DFT results

Cr2MoSi in Ama2; PBEsol; unit cell volume: 196.6 Å³; number of atoms in the cell: 16; volume per atom: 12.29 Å³
FeNiSi in P6$_{3}$/mmc; HSE06 (remark: doubtful); volume of the unit cell: 69.16 Å³; number of formula units Z: 2
Te8S in C2; PBEsol; volume of the conventional unit cell (18 atoms): 552.4 Å³
Sc$_{4}$Ru$_{2}$RhSn in R$\bar{3}$m; r2SCAN; volume of the unit cell (hexagonal axes, 24 atoms): 424.3 Å³; volume per atom: 17.68 Å³
HfWSbP in Imm2; PET-MAD-S 1.6 (machine-learned potential); conventional cell volume: 150.3 Å³; number of atoms in the cell: 8
Sr2BeGe2O7 in P-421m; r2SCAN; conventional cell volume (24 atoms): 321.4 Å³
K$_{2}$GeWO$_{6}$ in Fm$\bar{3}$m; r2SCAN; unit-cell volume: 454.4 Å³; number of atoms in the cell: 40
Mg2YZn4 in I4/mmm; r²SCAN+rVV10+SOC; unit cell volume (14 atoms): 251.4 Å³
BaSrMg$_{2}$ in P4/mmm; MACE-MPA-0 (machine-learned potential); cell volume V: 154.8 Å³; number of atoms in the cell: 4
WMoS$_{3}$Se in Pm; PBE+D3(BJ); cell volume (12 atoms): 215.9 Å³
Sr$_{7}$Mg$_{16}$CuP$_{16}$ in Cm; r²SCANh; volume of the unit cell: 1834 Å³; number of formula units Z: 2
InSbSe in Pm; PET-MAD-S 1.6+D3(BJ) (machine-learned potential); unit-cell volume: 198.2 Å³; number of formula units Z: 2